DFT results

Au1 Hf1 Nb1 (P4/nmm, #129) was studied in r²SCAN (remark: metallic, and in good metals electrons carry most of the heat), where its bulk over shear modulus equals 2.80, its longitudinal sound speed equals 4.13 km/s, its transverse sound speed equals 2.03 km/s, its mean sound speed equals 2.28 km/s, its Debye temperature equals 255 K and its minimum lattice thermal conductivity equals 0.64 W/(m K).

SrAlB3O6F2 (P21/c) was studied in r²SCAN, where its bulk over shear modulus equals 1.79, its longitudinal sound speed equals 5.97 km/s, its transverse sound speed equals 3.38 km/s, its mean sound speed equals 3.76 km/s, its Debye temperature equals 497 K and its minimum lattice thermal conductivity equals 1.4 W/(m K).

Within r²SCAN+rVV10, Nb4MoS10 (R3m) (remark: metallic, and in good metals electrons carry most of the heat) is found to have a bulk over shear modulus of 1.78, a longitudinal sound speed of 4.55 km/s, a transverse sound speed of 2.58 km/s, a mean sound speed of 2.87 km/s, a Debye temperature of 318 K and a minimum lattice thermal conductivity of 0.75 W/(m K).

As1 Ba2 In2 Sn2 (C2/m, #12) was studied in r²SCAN (remark: metallic, and in good metals electrons carry most of the heat), where its bulk over shear modulus equals 2.01, its longitudinal sound speed equals 2.86 km/s, its transverse sound speed equals 1.56 km/s, its mean sound speed equals 1.74 km/s, its Debye temperature equals 162 K and its minimum lattice thermal conductivity equals 0.32 W/(m K).

Co8 La1 P5 (Pmmn, #59) was studied in r²SCAN (remark: metallic, and in good metals electrons carry most of the heat), where its bulk over shear modulus equals 1.80, its longitudinal sound speed equals 6.56 km/s, its transverse sound speed equals 3.71 km/s, its mean sound speed equals 4.12 km/s, its Debye temperature equals 532 K and its minimum lattice thermal conductivity equals 1.5 W/(m K).

Within r²SCAN, As1 O1 Ti1 Y1 (P4/nmm, #129) (remark: metallic, and in good metals electrons carry most of the heat) is found to have a bulk over shear modulus of 2.00, a longitudinal sound speed of 5.38 km/s, a transverse sound speed of 2.95 km/s, a mean sound speed of 3.29 km/s, a Debye temperature of 377 K and a minimum lattice thermal conductivity of 0.93 W/(m K).

In1 Mg5 (Cmmm, #65) was studied in r²SCAN (remark: metallic, and in good metals electrons carry most of the heat), where its bulk over shear modulus equals 1.90, its longitudinal sound speed equals 4.99 km/s, its transverse sound speed equals 2.77 km/s, its mean sound speed equals 3.09 km/s, its Debye temperature equals 326 K and its minimum lattice thermal conductivity equals 0.74 W/(m K).

F7 Nb1 Sr1 (P2_1/m, #11) was studied in r²SCAN, where its bulk over shear modulus equals 1.91, its longitudinal sound speed equals 4.74 km/s, its transverse sound speed equals 2.63 km/s, its mean sound speed equals 2.93 km/s, its Debye temperature equals 370 K and its minimum lattice thermal conductivity equals 1.0 W/(m K).